Simulation summary

Ni3Se2(10-11) contact on LaOCl(001)
functional: r2SCAN+rVV10 with HSE06 band edges
remark: this method failed a lab check: a barrier's change between two metals on one substrate
electron barrier: 1.85 eV
hole barrier: 3.75 eV